Simulation summary

- MgCu2SiSe4 (Pmn21): HSE06 hybrid DFT largest Se–ligand distance in the first coordination shell 2.611 Å